First-principles data

- tetragonal HfTiO$_4$ (hafnium titanate) (No. 119): RPBE unit cell volume (12 atoms) 159.3 Å³, volume per atom 13.27 Å³
- CrB-type GeY: MACE-MPA-0 (machine-learned potential) unit-cell volume 184.2 Å³, number of atoms in the cell 8
- tetragonal GeTi$_3$ (No. 139): r2SCAN meta-GGA conventional cell volume (Z = 2) 129.4 Å³
- DyErGeCl2 (P3m1): r2SCAN+rVV10 unit cell volume (Z = 1) 128.1 Å³